TaNbMo8 in P4/m (+1% biaxial strain in the (100) plane, other dimensions held) was studied in DFT (r2SCAN), where its DOS within ~0.2 eV of E_F equals 0.468 states/eV per atom, its strain energy equals 5.286 meV atom⁻¹ and its average in-plane stress (tensile positive) equals 5.519 GPa. Pt4MoNb in Pmmm, orthorhombic was studied in TASK, where its DOS within ~0.2 eV of E_F equals 0.541 states/eV per atom.